Computed values

PET-OMat-S (machine-learned potential) gives Cd2Sn2STe3 (P4mm) a conventional cell volume of 242.4 Å³ and a number of formula units Z of 1.
r2SCAN+rVV10 gives monoclinic Tl2TbTmS4 (P2/m) a volume of the conventional unit cell of 203.2 Å³ and a number of formula units Z of 1.
r²SCAN gives tetragonal SrOs2As2 (I4/mmm) a volume of the unit cell (Z = 2) of 202.1 Å³.
OFR2 gives monoclinic indium antimony telluride (C2/m) a unit cell volume of 341.8 Å³ and a number of atoms in the cell of 12.
SevenNet-l3i5 (machine-learned potential) gives rhombohedral RhTeS2 (R-3m) a volume of the unit cell (hexagonal axes, 12 atoms) of 266.9 Å³.
GGA-PBEsol predicts that In2Al4AsPSb4 (Cm) has a volume of the conventional unit cell (24 atoms) of 677.7 Å³.
r2SCAN+rVV10 gives CsNaMn2P2 (P4mm) a cell volume of 144.7 Å³, a number of atoms in the cell of 6 and a volume per atom of 24.11 Å³.
r²SCAN predicts that monoclinic Sc5BiSb4 (C2/m) has a volume of the unit cell (20 atoms) of 515.4 Å³.
r²SCAN gives tetragonal Ba2TmO3F (P4/nmm) a unit-cell volume of 252.6 Å³ and a number of atoms in the cell of 14.
r²SCAN predicts that cubic Sc2Fe3Co (P4332) has a conventional cell volume (Z = 4) of 347.0 Å³.
SevenNet-l3i5 (machine-learned potential) gives trigonal lanthanum lutetium oxide (P3m1) a volume of the unit cell (Z = 1) of 73.70 Å³.
revTPSS predicts that B2 platinum manganese (Pm-3m) (remark: not the ground state) has a volume of the conventional unit cell (Z = 1) of 29.36 Å³.
rev-vdW-DF2 predicts that SnSb2Te4 (R-3m) has a unit cell volume (hexagonal axes) of 685.4 Å³ and a number of formula units Z of 3.
r²SCAN gives Ca2NiIn3 (Pmm2) a volume of the conventional unit cell of 147.4 Å³ and a number of formula units Z of 1.
DFT-LDA predicts that cubic SnPo (F-43m) has a unit cell volume (8 atoms) of 360.2 Å³ and a volume per atom of 45.02 Å³.
r²SCAN gives hexagonal CmPt2Sn (P63/mmc) a unit cell volume (8 atoms) of 166.9 Å³.